First-principles data

- WRuB4 [#187], (11-20)-oriented surface, 8.7 Å film: LDA work function φ 4.9 eV
- HfNiCuSi2 [I-4m2], (101) surface, ending in half a plane of Hf over Cu: r2SCAN work function φ 4.0 eV
- Ti3Ru4Si [#166], (10-10)-oriented surface: r2SCAN work function φ 3.8 eV
- IrAuSn4, (101) slab, about 11 Å thick ({111} on the underlying cubic axes), with In for the outermost Sn: LDA work function φ 4.3 eV
- TcAlGe [I4mm], (110) surface: r2SCAN work function φ 4.2 eV
- Co3Ni [#221], (110)-oriented surface, terminated by 2 Co, with CoNi beneath: r2SCAN work function φ 4.4 eV
- Hf2Co12P7 [#174], (11-20)-oriented surface, terminated by Hf (out of Hf2P), with CoP and P beneath: r2SCAN work function φ 4.0 eV
- Ir3Sn7 [#229], (100)-oriented surface, terminated by 2 Sn (out of IrSn4), with 2 Sn beneath: r2SCAN work function φ 4.5 eV
- Sc3MgO [#221], (100)-oriented surface, ScMg-terminated, with Sc2O beneath: r2SCAN work function φ 3.2 eV
- ZrSnTe4 [#74], (110)-oriented surface, 14.0 Å film: OFR2 work function φ 5.3 eV
- Ca2PdAuAl4 [Amm2], (010) surface, ending in Ca2PdAuAl4 over Ca2PdAuAl4: r2SCAN work function φ 3.9 eV
- Ba2Sc2Bi2S [#139], (101)-oriented surface, Ba-terminated, with ScS beneath: r²SCAN+rVV10 work function φ 2.7 eV
- Ta4Ga2C [Pbam], (100) surface, 3.6 Å film: GAM work function φ 4.0 eV
- TbMgCo4 [#216], (111)-oriented surface, terminated by half a layer of Co, with Mg beneath: r2SCAN work function φ 3.4 eV
- gold, (211)-oriented surface: r2SCAN work function φ 5.1 eV [experiment: Au (Fm-3m): work function = 5.2 eV (approximate value)]
- Rh4Cu [I4/m], (110) surface, 12.6 Å film: r2SCAN work function φ 4.8 eV
- cubic zirconium(III) nitride, (100)-oriented surface: r2SCAN work function φ 2.2 eV [experiment: ZrN (Fm-3m): work function = 3.9 eV]
- Co5Pd [#164], (11-20)-oriented surface, 7.6 Å film: HSE06 (remark: doubtful: the run may have ended in a false, metastable or unconverged electronic or spin state) work function φ 4.4 eV
- MnPdSb4 [P2/m], (101) surface, ending in Sb over Sb and MnPd: r2SCAN work function φ 4.8 eV
- SrPdP [#109], (100)-oriented surface, 8.4 Å film: r²SCAN+SOC work function φ 3.2 eV
- Sc2ZrO [Cmmm], (110) surface: r2SCAN work function φ 3.5 eV
- Tm6CoBi2 [#189], (0001)-oriented surface, Tm3Bi2-terminated, with Tm3Co beneath: r²SCAN+rVV10 work function φ 3.6 eV
- Ba2Rh2Zn [#166], (11-20)-oriented surface, 8.9 Å film: LDA work function φ 1.7 eV
- manganese tetraboride, (010) slab, about 11 Å thick, with Ga for the outermost B: HISS (remark: doubtful) work function φ 4.3 eV